Computed values

Calculations on the (001) surface of ZrVGe in I4/mmm with PET-MAD yield an energy of the H2 dissociation transition state, optimised and evaluated with a machine-learned interatomic potential of 0.47 eV, a non-dissociative H2 adsorption energy for structures optimised and evaluated with a machine-learning interatomic potential of -0.15 eV and a H2 dissociation final-state energy EFS (adjacent fragments, ML potential energies and geometries) of -0.22 eV.